C2F4 in P2_1/c
functional: r2SCAN+rVV10
C 2p electron count per atom (filled states): 1.8
band center ε_2p − E_VBM of occupied C states: -6.14 eV
F 2p electron count per atom (filled states): 5.2
band center ε_2p − E_VBM of occupied F states: -6.73 eV

MgSc3Co2 in P4/mmm
functional: PET-OMat-S (machine-learned potential)
lowest zone-center optical phonon frequency (negative if imaginary): 89.54 cm⁻¹

Ta6Al7 in R-3m, -3% uniaxial strain along [11-20], other dimensions held
functional: optPBE-vdW
N(E) within ~0.4 eV of EF: 0.590 states/eV per atom
strain energy per atom: 14.36 meV atom⁻¹
uniaxial stress (+ tensile, − compressive): -9.762 GPa

P-4m2 InGaP2(100) [zincblende (110)]/P4/nmm BaZrN2(001)
functional: r2SCAN+rVV10 with HSE06 band edges
valence band offset (InGaP2 relative to BaZrN2): -0.66 eV
conduction band offset (InGaP2 relative to BaZrN2): -0.86 eV